First-principles data

Formula, Symmetry, Method, Mean hole mass [mₑ]
Cs7O2I3, "Cmmm, no. 65", "r2SCAN+rVV10, averaged at 300 K", 1.19
Cu4Mo5O17, "P-1, no. 2", "r2SCAN, averaged at 300 K, over all directions", 7.01
Ruddlesden-Popper Ba2SnO4, "I4/mmm, no. 139", "r2SCAN, without spin-orbit coupling, averaged at 300 K, over all directions", 2.21
LiH, Fm-3m, "r2SCAN+rVV10, without spin-orbit coupling, averaged at 300 K, over all directions", 0.49